First-principles data

Q: What does HSE06 give for TlAuMg4 (I422)?
A: The min. optical phonon freq. at Γ (imag. as negative) is 50.17 1/cm.

Q: What does r²SCAN give for InZn3Pd4Ba2 (P-4m2)?
A: The first-neighbor distance r(Pd–Zn) is 2.58 Å, the first-neighbor distance r(Pd–In) is 2.69 Å and the first-neighbor distance r(Ba–Pd) is 3.39 Å.

Task: estimate the r²SCAN result for Pt3Mg2Sc (P4/mmm).
Answer: Mg NQCC (absolute value) 2.18 MHz and highest ν_NQR(Mg) 0.654 MHz

Task: estimate the r2SCAN with HSE06 band edges result for the point defect V(Ca) in Ca5B3O9F (Cm) (Wyck. 4b, frac. coords. 0.11 0.38 0.29).
Answer: E_ZPL (electron capture, initial charge -1) 4.11 eV, structural relaxation energy after a defect of charge -1 captures an electron 1.56 eV, mean phonon energy ħω for electron capture at q = -1 81 meV, classical electron capture barrier ΔEb (initial charge -1) 1.04 eV, luminescence band maximum for radiative capture of an electron by the defect with charge -1 2.55 eV and PL FWHM (300 K, electron capture, initial charge -1) 0.87 eV

Q: What does optB88-vdW give for La3Zn2Si (P4/mmm)?
A: The density of states within about 0.2 eV of the Fermi energy is 1.067 states/eV per atom.

Q: What does r²SCAN give for Sc3CeLi4Se8 (R-3m)?
A: The energy offset ΔE to the next same-spin valence band is 1.49 eV and the separation of the valence-band edges of the two spin channels is 1.47 eV.

Q: What does r2SCAN+rVV10 give for C4H12Cl3CuN2 (C2/c)?
A: The 2p-projected electron count per C site in the occupied bands is 2.7, the band center ε_2p − E_VBM of occupied C states is -7.07 eV, the 3p-projected electron count per Cl site in the occupied bands is 5.7 and the band center ε_3p − E_VBM of occupied Cl states is -3.43 eV.

Task: estimate the r2SCAN+rVV10 result for C18H10Cl2N2O2 (P-1).
Answer: E_above_hull 276 meV/atom, cohesive energy Ec 5.42 eV atom⁻¹ and D_calc 1.72 g cm⁻³

Q: What does r2SCAN+rVV10 give for Pnma Na2S5(011)/Fd-3m Si(100)?
A: The work of separation per unit area is 1.43 J m⁻², the minimum distance across the interface d_min is 2.06 Å and the interfacial dipole is -0.312 eV.

Task: estimate the EAM (force field) result for Ag3Ni (P4/mmm).
Answer: min. optical phonon freq. at Γ (imag. as negative) 84.51 1/cm

Q: What does HSE06 give for the point defect V(O) in AgNa3O2 (Ibam) (remark: further charges may be stable)?
A: The (0/1+) charge transition level above the VBM is 0.85 eV and the (0/1+) charge transition level below the CBM is 1.43 eV.

Q: What does HSE06 give for SrIr2O6 (P-31m) (+5.4% shear strain between [11-20] and [1-100])?
A: The maximum atom-resolved spin moment is 0.001 μB.